WMo2STe3Se2 in Cm, +3% biaxial strain in the (001) plane
functional: rev-vdW-DF2
energy relative to the unstrained cell: 22.01 meV/atom
mean in-plane stress, positive in tension: 4.757 GPa

ordered CdTe0.2S0.8 in Cm, (100) face
functional: r²SCAN
surface semilocal ionisation energy: 5.55 eV
surface semilocal electron affinity: 4.72 eV

InTa3S6 in P6_3/mcm
functional: r²SCAN
shear modulus: 27.0 GPa
Young's modulus: 64.8 GPa
Poisson ratio: 0.20
density: 6.15 g/cm³
hydrostatic bulk modulus: 22.3 GPa
universal anisotropy index: 6.5

ScHfFe2Al4 in Pm
functional: r²SCAN
electrons per atom (filled shells, Sc 3d): 1.9
band centre from the Fermi level (filled shells, Sc 3d): -1.69 eV
electrons per atom (filled shells, Hf 5d): 3.1
band centre from the Fermi level (filled shells, Hf 5d): -2.09 eV
electrons per atom (filled shells, Fe 3d): 6.9
band centre from the Fermi level (filled shells, Fe 3d): -2.18 eV

CaGa2Se2Te2 in Cccm
functional: PET-OMAD-S (machine-learned potential)
lowest optical phonon at the zone centre (negative if imaginary): 37.60 cm⁻¹

Sc2ZrZnN in P4/mmm
functional: r²SCAN
resistivity times mean free path, ρλ (along c): 14.43 10⁻¹⁶ Ω m²

NaLiUI6 in P-31c
functional: r2SCAN+U
energy above hull: 19 meV/atom
density: 4.75 g/cm³

ScRhAu2 in I-4m2
functional: HSE06
calculated band gap: 0.00 eV

Ba5As3 in P63/mcm, (11-20) surface
functional: r2SCAN+rVV10
surface energy: 0.61 J/m²

hexagonal tricobalt nitride, -2.25% biaxial strain in the (11-20) plane
functional: HISS
remark: doubtful: the cell isn't fully relaxed
net moment: 1.50 μB per atom

SrC2O2N2 in R3c
functional: r2SCANh
electronic permittivity: 2.94
lowest optical vibration at Γ: 39 cm⁻¹
highest vibration at Γ, with the longitudinal shift: 1632 cm⁻¹

Ta4CP2 in P-62m
functional: r²SCAN
interband ε2 (3 eV): 18
interband ε2 (5 eV): 10